Computed values

Mn₃ZnN antiperovskite by r²SCAN, harmonic -> vibrational entropy S_vib at 298 K (r2SCAN) 132.0 J/(mol K), highest Γ-point phonon frequency without LO-TO splitting (r2SCAN) 678 cm⁻¹, r2SCAN most negative phonon frequency (0 if no imaginary modes) 0 cm⁻¹, min. optical phonon freq. at Γ (DFT-r2SCAN, neg. if imag.) 161 cm⁻¹, phonon DOS centroid (r2SCAN) 257 cm⁻¹, zero-point energy (r2SCAN) 47.8 meV atom⁻¹
LiZnF₃ [No. 161] by r²SCAN, harmonic -> vibrational entropy S_vib at 298 K (r2SCAN) 111.5 J/(mol K), highest Γ-point phonon frequency without LO-TO splitting (r2SCAN) 493 cm⁻¹, r2SCAN most negative phonon frequency (0 if no imaginary modes) 0 cm⁻¹, min. optical phonon freq. at Γ (DFT-r2SCAN, neg. if imag.) 153 cm⁻¹, phonon DOS centroid (r2SCAN) 281 cm⁻¹, zero-point energy (r2SCAN) 52.2 meV atom⁻¹